SiO2 (space group P2_13, #198) / DFT-r2SCAN / electrons per atom (filled shells, Si 3p) 0.9 / band centre from the valence band top (filled shells, Si 3p) -4.53 eV / electrons per atom (filled shells, O 2p) 5.2 / band centre from the valence band top (filled shells, O 2p) -2.64 eV
C3H8MgN2O6 (space group P2_12_12_1, #19) / r2SCAN+rVV10 / electrons per atom (filled shells, O 2p) 4.8 / band centre from the valence band top (filled shells, O 2p) -2.68 eV